Q: What does r2SCAN meta-GGA give for Ni8Al2Sb in C2/m?
A: The density of electronic states at ε<sub>F</sub> is 0.79 per eV per atom.

Task: estimate the r2SCAN meta-GGA result for Bi<sub>2</sub>GaO<sub>5</sub> in C2/c.
Answer: density of electronic states at ε<sub>F</sub> 0.083 per eV per atom

Q: What does r2SCAN meta-GGA give for ThNi2Sn2 in P4/nmm?
A: The density of electronic states at ε<sub>F</sub> is 0.45 per eV per atom.

Q: What does r2SCAN meta-GGA give for La<sub>3</sub>NiGa<sub>2</sub> in Pnma?
A: The density of electronic states at ε<sub>F</sub> is 0.72 per eV per atom.

Task: estimate the r2SCAN meta-GGA result for MoFe<sub>5</sub> in F-43m.
Answer: density of electronic states at ε<sub>F</sub> 1.08 per eV per atom

Task: estimate the r2SCAN meta-GGA result for NaCeSn in P6<sub>3</sub>/mmc.
Answer: density of electronic states at ε<sub>F</sub> 0.13 per eV per atom

Q: What does r2SCAN meta-GGA give for tennantite (Cu<sub>12</sub>As<sub>4</sub>S<sub>13</sub>)?
A: The density of electronic states at ε<sub>F</sub> is 0.60 per eV per atom.

Task: estimate the r2SCAN meta-GGA result for VAgGa in P4/nmm.
Answer: density of electronic states at ε<sub>F</sub> 0.46 per eV per atom

Q: What does r2SCAN meta-GGA give for LaAg<sub>2</sub>GaAl in P4/nmm?
A: The density of electronic states at ε<sub>F</sub> is 0.59 per eV per atom.

Task: estimate the r2SCAN meta-GGA result for Sc<sub>2</sub>IrPt<sub>3</sub>Ge<sub>4</sub> in P-4m2.
Answer: density of electronic states at ε<sub>F</sub> 0.51 per eV per atom

Task: estimate the r2SCAN meta-GGA result for Y3Cu2Ga7 in Cmmm.
Answer: density of electronic states at ε<sub>F</sub> 0.38 per eV per atom

Task: estimate the r2SCAN meta-GGA result for Mg<sub>4</sub>Co<sub>7</sub>As<sub>6</sub> in Im-3m.
Answer: density of electronic states at ε<sub>F</sub> 0.26 per eV per atom

Task: estimate the r2SCAN meta-GGA result for Sc<sub>2</sub>GaC in C2/c.
Answer: density of electronic states at ε<sub>F</sub> 0.51 per eV per atom

Task: estimate the r²SCAN+rVV10 result for Y<sub>8</sub>Sb<sub>4</sub>AsSe<sub>3</sub> in R-3m.
Answer: density of electronic states at ε<sub>F</sub> 0.33 per eV per atom

Q: What does r2SCAN meta-GGA give for U<sub>2</sub>Re<sub>3</sub>Si<sub>5</sub> in P4/mnc?
A: The density of electronic states at ε<sub>F</sub> is 0.63 per eV per atom.

Q: What does r2SCAN meta-GGA give for CuZn<sub>5</sub> in Pmma?
A: The density of electronic states at ε<sub>F</sub> is 0.17 per eV per atom.

Q: What does r2SCAN meta-GGA give for MgHfB<sub>4</sub> in P6/mmm?
A: The density of electronic states at ε<sub>F</sub> is 0.11 per eV per atom.

Q: What does r2SCAN meta-GGA give for Pt<sub>9</sub>ZnIn<sub>2</sub> in P4/mmm?
A: The density of electronic states at ε<sub>F</sub> is 0.76 per eV per atom.

Q: What does r2SCAN meta-GGA give for LaEuGa<sub>3</sub>O<sub>7</sub> in Cmm2?
A: The density of electronic states at ε<sub>F</sub> is 0.21 per eV per atom.

Task: estimate the r2SCAN meta-GGA result for Sc<sub>3</sub>Zr<sub>2</sub>Si<sub>3</sub> in P6<sub>3</sub>/mcm.
Answer: density of electronic states at ε<sub>F</sub> 0.84 per eV per atom

Q: What does r2SCAN meta-GGA give for CaCuSn<sub>2</sub> in Cmcm?
A: The density of electronic states at ε<sub>F</sub> is 0.27 per eV per atom.

Q: What does r2SCAN meta-GGA give for MgAu<sub>11</sub> in Cmmm?
A: The density of electronic states at ε<sub>F</sub> is 0.28 per eV per atom.

Task: estimate the r2SCAN meta-GGA result for ScTaFeRu in F-43m.
Answer: density of electronic states at ε<sub>F</sub> 0.25 per eV per atom

Task: estimate the r2SCAN meta-GGA result for Co6NiRh in P-6m2.
Answer: density of electronic states at ε<sub>F</sub> 0.83 per eV per atom